Simulation summary

YNiIr2B [P4/mmm] | r2SCAN | ratio of absorption cross-section to particle volume for a small sphere suspended in water at wavelengths of 400 to 700 nm: 13 μm²/μm³ | ratio of absorption cross-section to particle volume for a small sphere suspended in water at wavelengths of 700 to 1350 nm: 3.8 μm²/μm³
Ca₆As₂ON [P4/mmm, tetragonal] | r2SCAN | ε_2^inter(0.5 eV): 18 | ε_2^inter(0.75 eV): 5.6 | ε_2^inter(1 eV): 4.6 | ε_2^inter(1.25 eV): 3.5 | ε_2^inter(1.5 eV): 1.7 | ε_2^inter(2 eV): 0.24
Zn₃HfO₅ [P2₁/c, monoclinic] | r2SCAN | density: 7.26 g cm⁻³ | formation energy ΔE_cp relative to the most competing phases: 32 meV/atom | cohesive energy: 5.10 eV per atom
NaVWO₆ [Cm, monoclinic] | r2SCAN | energy above the ground-state hull: 14 meV/atom | cohesive energy: 5.82 eV per atom | density: 5.08 g cm⁻³ | formation energy with SOC: -2.397 eV per atom
MgLa₂SiO₆ [R3̄, rhombohedral] | sX-LDA | calculated minimum vertical band gap: 5.436 eV
C₄H₁₀N₄O₆ [P2₁/c, monoclinic] | HSE06 | calculated energy gap: 4.91 eV
KLi2VTe4 [I-42m] | r2SCAN+rVV10 | density: 4.00 g cm⁻³ | formation energy ΔE_cp relative to the most competing phases: 173 meV/atom | cohesive energy: 3.12 eV per atom
rocksaline MgMoN₂ | HSEsol | heat of formation: -1.06 eV per atom